Computed values

According to r2SCAN+rVV10, CdRuBr6 (space group C2) has a D_calc of 4.99 g/cm³ and an E_coh per atom of 2.71 eV/atom.
According to DFT (r2SCAN), Mg4Na3RbF12 (space group Cmcm) has a D_calc of 3.35 g/cm³, a formation energy with respect to competing phases of 28 meV per atom and an E_coh per atom of 4.56 eV/atom.
At the DFT (r2SCAN) level, V2Ti2LiO6 (space group C2/m) shows a D_calc of 4.68 g/cm³ and an E_coh per atom of 6.21 eV/atom.
At the r2SCAN+rVV10 level, RhSc2Br2 (space group I4/mmm) shows a D_calc of 5.54 g/cm³, an E_coh per atom of 4.70 eV/atom and a N(E_F) of 0.632 per eV per atom.
At the r2SCAN+U level, CsVTeO6 (space group Imma) shows a D_calc of 5.36 g/cm³.
According to DFT-PBE, Au4NiHf5 (space group P4/n) has a D_calc of 15.16 g/cm³, a formation energy with respect to competing phases of 50 meV per atom, an E_coh per atom of 5.39 eV/atom and a N(E_F) of 0.59 per eV per atom.
According to r2SCAN+rVV10, TlCsF2 (space group P2_1/m) has a D_calc of 6.67 g/cm³ and an E_coh per atom of 3.62 eV/atom.
According to DFT (r2SCAN), Th2Al (space group I4/mcm) has a D_calc of 9.63 g/cm³, a formation energy with respect to competing phases of -6 meV per atom, an E_coh per atom of 5.41 eV/atom and a N(E_F) of 0.97 per eV per atom. When it is measured, the density is 9.67 g/cm³.
According to DFT (r2SCAN), Al2YbGe2 (space group P-3m1) has a D_calc of 5.94 g/cm³, a formation energy with respect to competing phases of -97 meV per atom, an E_coh per atom of 3.89 eV/atom and a N(E_F) of 0.35 per eV per atom.
According to DFT-PBE, Ca3Pu2As3 (space group P63/mcm) has a D_calc of 6.67 g/cm³, a formation energy with respect to competing phases of 70 meV per atom, an E_coh per atom of 3.61 eV/atom and a N(E_F) of 1.38 per eV per atom.
At the DFT-PBEsol level, MgPoF6 (space group R-3) shows a D_calc of 4.52 g/cm³.
According to DFT-PBEsol, Be2LaH7 (space group P2_1) has a D_calc of 2.86 g/cm³.